First-principles data

Within DFT (r2SCAN), the (101) surface of MnOs (Pmma) is found to have a vacuum work function of 4.22 eV.

a (310)-oriented Ho$_{5}$BeS$_{4}$ surface (I4/m, No. 87) was studied in DFT (r2SCAN), where its vacuum work function equals 2.94 eV.

Within DFT (r2SCAN), a (001)-oriented La$_{2}$Mg$_{4}$IrPd surface (Amm2, No. 38) (outermost layer La, subsurface 2 Mg and Ir) is found to have a vacuum work function of 2.70 eV.

The (001) surface of BaNiZrS3 (Cmcm) (ending in BaNiS over S) was studied in DFT (r2SCAN), where its vacuum work function equals 2.76 eV.

a (10$\bar{1}$0)-oriented B82-Zr$_{2}$Al surface (P6$_{3}$/mmc, No. 194) (outermost layer half a layer of Zr, subsurface ZrAl) was studied in DFT (r2SCAN), where its vacuum work function equals 3.52 eV.

a (100)-oriented Ag$_{4}$Cu surface (P4/nmm, No. 129) (film thickness 5.7 Å) was studied in hybrid DFT (HSE06) (remark: doubtful: the cells may differ in a second way, such as a distortion that only some of them made, so their differences needn't come from the stated change), where its vacuum work function equals 4.21 eV.

Within DFT (r2SCAN), a (111)-oriented Pt$_{5}$ZnP surface (P4/mmm, No. 123) is found to have a vacuum work function of 5.25 eV.

Within r2SCAN+rVV10, a (101)-oriented chalcopyrite cadmium tin arsenide surface (outermost layer As, subsurface Cd, As and Sn) is found to have a vacuum work function of 4.48 eV.

Within DFT (PBEsol), a (11$\bar{2}$0)-oriented Y$_{4}$SnC$_{2}$Bi surface (P$\bar{6}$m2, No. 187) (film thickness 7.2 Å) is found to have a vacuum work function of 2.69 eV.

Within DFT (r2SCAN), a (110)-oriented ScAu$_{4}$ surface (I4/m, No. 87) (outermost layer Au, subsurface Au and Sc) is found to have a vacuum work function of 4.79 eV.

Within DFT (r2SCAN), a (110)-oriented Mn$_{2}$Co$_{2}$Al$_{3}$ surface (I4/mmm, No. 139) is found to have a vacuum work function of 4.69 eV.

Within DFT (r2SCAN), the (0001) face of intermetallic DyNi3Al9 (R32) (no spin) is found to have a vacuum work function of 4.02 eV.

Within DFT (r2SCAN), a (101) film of RuIrCu (about 10 Å thick, with Ni for the outermost Cu) is found to have a vacuum work function of 4.74 eV.

The (100) surface of Ca3Ga4Ge2 (C2/m) (ending in Ca over Ge) was studied in DFT (r2SCAN), where its vacuum work function equals 2.78 eV.

The (110) surface of C15 CaAl2 (Fd-3m) (ending in Al over CaAl) was studied in DFT (r2SCAN), where its vacuum work function equals 4.27 eV.

Within rev-vdW-DF2, a 2D sheet of ZrTi$_{2}$SnSe$_{8}$ (P2/m, No. 10) (1 layer thick) (remark: doubtful) is found to have a vacuum work function of 5.70 eV.